Computed values

According to r2SCAN+rVV10 shifted to the HSE06 gap, C7H12ClNO3S (space group P-1) has a photon energy at which the direct absorption coefficient reaches 1 μm⁻¹ of 4.28 eV, a theoretical onset energy in excess of the band gap E_g of 0.07 eV, a photon energy at which the direct absorption coefficient reaches 10 μm⁻¹ of 4.28 eV, a direct optical absorption coefficient α at λ = 589 nm of 0.00 per μm and a limiting efficiency of a 0.5-micrometre-thick solar cell based on the direct absorption spectrum of 0.0 %.
At the DFT (r2SCAN) level, BaNiPb2 (space group Cmcm, no. 63) shows a near-Fermi-level density of states (DOS, window half-width ≈ 0.2 eV) of 0.649 states/eV per atom, an isotropic shear modulus μ (Hill approximation) of 23.70 GPa, a Hill-averaged Young's modulus of 61.44 GPa, an isotropic Poisson ratio (VRH) of 0.296, a polycrystalline longitudinal sound velocity of 3.025 km s⁻¹ and a polycrystalline transverse sound velocity of 1.627 km s⁻¹.
According to DFT (PBEsol), NaAgHgGeSSe3 (space group P1, no. 1) ((010) biaxial strain, ε_∥ = +2%, ε_⊥ = 0) has a frequency of the lowest Γ-point optical mode (negative values denote imaginary frequencies) of 26.65 1/cm.
According to DFT (r2SCAN), Ta2FePtSn2 (space group I-42d, no. 122) has a phonon cut-off frequency ν_max of 318 1/cm, a zone-center wavenumber ν_LO of the highest longitudinal mode of 318 1/cm, a phonon band center of 167 1/cm, a first-moment Debye temperature of 320 K, a largest gap in the vibrational density of states (VDOS) of 34 1/cm and a zero-point energy correction of 31.0 meV/atom.
According to hybrid DFT (HSE06), thallium tin triiodide (space group R-3, no. 148) has a frequency of the lowest Γ-point optical mode (negative values denote imaginary frequencies) of 17.80 1/cm.
At the r2SCAN+rVV10 with dielectric-dependent hybrid r2SCAN band edges level, an AlInAs2(112) [zincblende (110)]/InGaP2(112) [zincblende (110)] junction, fit 2 (remark: not checked against measurements) shows a ΔE_v (AlInAs2 relative to InGaP2) of 0.23 eV and a ΔE_c (AlInAs2 relative to InGaP2) of -0.08 eV.
At the DFT (r2SCAN) level, Ga4Al4P3As5 (space group Cm) shows a frequency of the lowest Γ-point optical mode (negative values denote imaginary frequencies) of 64.16 1/cm.
At the DFT (r2SCAN) level, Hf4InAlN2 (space group P-6m2, no. 187) shows an imaginary part of the interband dielectric function at 0.5 eV of 30, an imaginary part of the interband dielectric function at 0.75 eV of 20, an imaginary part of the interband dielectric function at 1 eV of 22, an imaginary part of the interband dielectric function at 1.25 eV of 27, an imaginary part of the interband dielectric function at 1.5 eV of 23 and an imaginary part of the interband dielectric function at 2 eV of 18.
According to mBEEF, NbWC2 (space group Pmm2, no. 25) (superlattice with a 3 + 3 repeat) has a near-Fermi-level density of states (DOS, window half-width ≈ 0.4 eV) of 0.501 states/eV per atom.
According to HSE06+SOC, Si1−xGex (x = 0.53125)/Si on a (001) Si0.5Ge0.5 substrate has a ΔE_c (Si relative to Si0.46875Ge0.53125) of -0.466 eV, a ΔE_v (Si0.46875Ge0.53125 relative to Si) of 0.293 eV, a theoretical E_g(Si0.46875Ge0.53125) of 0.965 eV and a theoretical E_g(Si) of 0.793 eV.
According to DFT (r2SCAN), Ge2As2S7 (space group Pna2_1, no. 33) has a net spin moment of 0.00 μB/atom.
According to r2SCAN+rVV10, an YB12(110)/La2Zr2O7(110) stack (remark: this method failed a lab check: work of separation) has an ideal work of separation of 1.66 J/m^2.
According to r2SCAN+rVV10 shifted to the HSE06 gap, ZnB12H12 (space group P-1) has a refractive index n for 589 nm light polarised at 28° to the c axis of 1.83, a RI at 589 nm (vibration direction 40° from b) of 1.84 and a refractive index n_a at 589 nm of 1.95.
According to phonons at Γ and the response to a field (r2SCAN+rVV10), Tl2Cu2ZrTe4 (space group C222, no. 21) has a total (electronic + ionic) dielectric constant passed to AMSET of 26.4 and an effective polar optical phonon energy of 7 meV.
At the DFT (r2SCAN) level, MnCo5Al6 (space group P4/mmm, no. 123) shows a theoretical density of 6.06 g/cm³, a decomposition energy ΔE_d (compound minus competing phases) of 9 meV/atom, an energy of cohesion of 4.53 eV atom⁻¹ and a total DOS at the Fermi energy of 0.30 per eV per atom.
According to hybrid DFT (HSE06), Cu2SiSe2S (space group Cmc2_1, no. 36) has a theoretical minimum direct energy gap of 2.10 eV and a theoretical E_g (with SOC) of 1.88 eV.
According to DFT (r2SCAN), CaIrPtAl2 (space group P4/nmm, no. 129) has a hyperbolic bandwidth of 0.00 eV and an average interband ε₂ between 800 and 2500 nm of 32.
At the r2SCAN+rVV10 and HSE06 level, C2H3MnN9O (space group P2_1/c, no. 14) shows a ν of the strongest IR band of 3181 1/cm, a band strength A of the most intense IR absorption of 2752 km/mol, a sum of infrared (IR) band intensities of 10587 km/mol and a highest polar LO phonon frequency of 3370 1/cm.
According to r2SCAN+rVV10, K2CrS4 (space group Pnma) has an EFG tensor eigenvalue V_zz for Cr of -0.74 ×10²¹ V/m², a Cr-site field-gradient asymmetry parameter of 0.92, a magnitude of C_Q(Cr) of 2.67 MHz and a frequency of the uppermost Cr NQR line of 1.51 MHz.
According to DFT (r2SCAN), HfZr2PdCu2Al3 (space group Amm2) has a volume-normalized absorption cross section of a small nanosphere in water (400–700 nm) of 15 μm²/μm³ and a volume-normalized absorption cross section of a small nanosphere in water (700–1350 nm) of 5.1 μm²/μm³.
At the DFT (r2SCAN) level, Ba2PdPtH8 (space group C2/m, no. 12) shows an average high-frequency dielectric constant of 4.513 and a zero-frequency electronic refractive index (directional average) of 2.124.
At the r2SCAN+rVV10 level, Ba7BiTe5 (space group Cmcm, no. 63) shows a shortest Ba–Te distance of 3.43 angstrom and a shortest Ba–Bi distance of 3.56 angstrom.
According to r2SCAN, for the best-conducting or the mean polarisation, Mg2ZrIr (space group Fm-3m, no. 225) (remark: above a zero of ε1 at 0.65 eV that is too damped to count) has a lowest plasmon resonance energy (max-conductivity or avg. polarization) of 8.81 eV.
According to DFT (LDA), La4PTe3 (space group I4/mmm) (remark: doubtful: it includes the strain energy of another functional's geometry) has a ΔE relative to Cmmm of 40.43 meV/atom.